With r2SCAN+rVV10, we obtain for a (321)-oriented LiIn$_{4}$GeBi$_{3}$ surface (P$\bar{4}$3m, No. 215) a surface energy σ of 0.6 J/m2.